Calculations on LuPdSi (#43) with PBEsol (remark: doubtful: it relaxed to a cell whose proportions differ from the given one's by over 8%) yield a conventional cell volume (Z = 8) of 451.4 Å³.

Calculations on La2AlSe5 (Cm) with r2SCAN+rVV10 yield a volume of the unit cell of 1736 Å³, a number of formula units Z of 8 and a volume per atom of 27.12 Å³.

Calculations on Y5Sb3 (#193) with PET-OMAD-S (machine-learned potential) yield a volume of the unit cell of 424.7 Å³ and a number of atoms in the cell of 16.

Calculations on Nb12WO33 (C2) with r²SCAN yield a unit cell volume of 1277 Å³, a number of atoms in the cell of 92 and a volume per atom of 13.88 Å³.

Calculations on Hf3PtAl3Si2 (P-62m) with TPSS yield a unit cell volume of 149.3 Å³ and a number of formula units Z of 1.

With r²SCAN, we obtain for Sr3AsCl3 (Pm-3m) a conventional cell volume (7 atoms) of 225.5 Å³.

Calculations on NaBa2ScO2(O2)2 (C2) with r²SCAN yield a cell volume of 293.6 Å³ and a number of atoms in the cell of 20.

With PET-OMAD-S (machine-learned potential), we obtain for SrAg4AsSb (#160) a unit cell volume (hexagonal axes) of 446.0 Å³, a number of formula units Z of 3 and a volume per atom of 21.24 Å³.

With PBEsol, we obtain for W3MoCu2Ga10 (#123) a unit cell volume (16 atoms) of 230.3 Å³.

With r²SCAN, we obtain for Ge3P4 (#159) a volume of the conventional unit cell of 619.6 Å³ and a number of atoms in the cell of 28.

With r²SCAN, we obtain for TiRhAg2Al8 (#89) a cell volume V (Z = 1) of 204.5 Å³ and a volume per atom of 17.05 Å³.

Calculations on HfWB4 (#71) with PBEsol yield a conventional cell volume of 109.4 Å³ and a number of formula units Z of 2.

Calculations on Bi (#62) with PET-OMAD-S (machine-learned potential) (remark: doubtful) yield a cell volume of 133.3 Å³, a number of atoms in the cell of 4 and a volume per atom of 33.33 Å³.

Calculations on BaGa2Te4 (#97) with HSE06 yield a cell volume V of 499.1 Å³ and a number of atoms in the cell of 14.

With SevenNet-l3i5 (machine-learned potential), we obtain for AlGaO3 (R32) a cell volume V (hexagonal axes) of 281.6 Å³, a number of formula units Z of 6 and a volume per atom of 9.386 Å³.

Calculations on HfTiNi6 (#65) with HISS yield a cell volume V of 190.7 Å³ and a number of formula units Z of 2.

With r2SCAN+rVV10, we obtain for TbZnGe (#194) a volume of the unit cell of 238.4 Å³ and a number of formula units Z of 4.

With HSE03, we obtain for Pt2Cd3 (P-3m1) a volume of the unit cell (Z = 1) of 100.2 Å³.

Calculations on KYCdAs2 (Cmc21) with PET-MAD-S 1.6 (machine-learned potential) yield a unit cell volume of 537.0 Å³, a number of formula units Z of 4 and a volume per atom of 26.85 Å³.

With SevenNet-0+D3(BJ) (machine-learned potential), we obtain for ZnHfO3 (#161) a volume of the unit cell (hexagonal axes, Z = 6) of 349.0 Å³.

With PBEsol, we obtain for Nb3Se12I (#128) a unit cell volume of 1682 Å³ and a number of formula units Z of 4.

With r2SCAN+rVV10, we obtain for CsLaSnSe4 (#4) a conventional cell volume (14 atoms) of 474.5 Å³.

With r²SCAN, we obtain for chalcopyrite LiAlTe2 a cell volume of 482.7 Å³ and a number of atoms in the cell of 16.

With MACE-MPA-0 (machine-learned potential), we obtain for HfZr4O10 (#87) a cell volume of 339.8 Å³ and a number of atoms in the cell of 30.

With r²SCAN, we obtain for CaMoN2 (#160) a conventional cell volume (hexagonal axes) of 136.1 Å³ and a number of atoms in the cell of 12.

Calculations on CaMgSF2 (#99) with r²SCAN yield a unit cell volume of 80.36 Å³ and a number of formula units Z of 1.

Calculations on CaCo2ZrO6 (#123) with SevenNet-0 (machine-learned potential) yield a unit cell volume (10 atoms) of 104.1 Å³.

Calculations on Y2VB6 (#191) with r²SCAN yield a unit cell volume (9 atoms) of 96.12 Å³.

With SOGGA, we obtain for Zr2Ni2Sn (#65) a volume of the conventional unit cell of 170.0 Å³ and a number of formula units Z of 2.

Calculations on BaPt2Au3 (Cmmm) with WC yield a unit cell volume (Z = 2) of 248.5 Å³ and a volume per atom of 20.71 Å³.

Calculations on K2PbMnS4 (#23) with r²SCAN yield a unit cell volume of 418.9 Å³, a number of atoms in the cell of 16 and a volume per atom of 26.18 Å³.

Calculations on Hf2TiNi (#99) with MACE-MPA-0 (machine-learned potential) yield a conventional cell volume of 70.89 Å³ and a number of atoms in the cell of 4.